Bi2MnTe4 (#166)
functional: PBE0
unit cell volume (hexagonal axes, Z = 3): 697.2 Å³

Sr2BiBr2 (#139)
functional: GAM
cell volume V: 395.0 Å³
number of formula units Z: 2
volume per atom: 39.50 Å³

Nb5VO15 (#2)
functional: r2SCAN
volume of the unit cell (42 atoms): 493.9 Å³

Ta4IrPdNi2Si8 (#8)
functional: r2SCAN
cell volume: 463.8 Å³
number of formula units Z: 2

NbW3 (#223)
functional: r2SCAN
conventional cell volume (8 atoms): 133.6 Å³

Ba3MgFe2O9 (#164)
functional: HSE06
unit cell volume (Z = 1): 184.4 Å³

Na7Hf6F31 (#148)
functional: r2SCAN
cell volume (hexagonal axes, Z = 3): 1523 Å³

LaCuO2 (#194)
functional: SevenNet-l3i5 (machine-learned potential)
volume of the conventional unit cell (8 atoms): 146.7 Å³